Simulation summary

Crystal  Symmetry  Theory  Result
Br₅Rb₂Sb  I4mm, no. 107  r2SCAN+rVV10  hole effective mass mh* in the (001) plane 1.2 mₑ
C₂₄H₁₆Au₂N₈Pt  P1̄, no. 2  r2SCAN+rVV10  mh* along a 5.7 mₑ; hole eff. mass (14° from c) 11 mₑ
AsCdPSi  I2₁2₁2₁, no. 24  r2SCAN  effective mass of holes in the c direction 0.27 mₑ; mh* along a 0.50 mₑ; effective mass of holes in the b direction 0.54 mₑ
CrS₃Y  Pnma, no. 62  r2SCAN  effective mass of holes in the b direction 0.34 mₑ; mh* along a 0.51 mₑ; effective mass of holes in the c direction 2.3 mₑ
Ba₂InPmS₅  Cmc2₁, no. 36  r2SCAN+rVV10  effective mass of holes in the b direction 0.53 mₑ; mh* along a 3.1 mₑ; effective mass of holes in the c direction 3.3 mₑ
Br₈Hg₃Mn  R3̄m, no. 166  r2SCAN+U+rVV10  hole effective mass mh* in the (001) plane 2.9 mₑ; effective mass of holes in the c direction 2.1 mₑ
V3SBr4Cl3  Cm  r2SCAN+U+rVV10  effective mass of holes in the c direction 4.1 mₑ; effective mass of holes in the b direction 11 mₑ; hole effective mass along a* 33 mₑ
InSnBr2F  P21/m  r2SCAN+rVV10  effective mass of holes in the b direction 0.38 mₑ; m* of holes at 5° from the a-axis 0.53 mₑ; mh at 5° to the (001) plane normal 6.5 mₑ
B₂BaO₆Si  R3̄, no. 148  r2SCAN  hole effective mass mh* in the (001) plane 3.9 mₑ; effective mass of holes in the c direction 3.2 mₑ
Tm(HCO₂)₃  R3m, no. 160  r2SCAN  hole effective mass mh* in the (001) plane 30 mₑ; effective mass of holes in the c direction 0.69 mₑ
C₂₀H₃₆Cl₂CuN₁₂O₈  P1̄, no. 2  r2SCAN+rVV10  mh* along a 3.1 mₑ
CeCsLiO₃  Cmcm, no. 63  r2SCAN  effective mass of holes in the c direction 0.74 mₑ; mh* along a 5.2 mₑ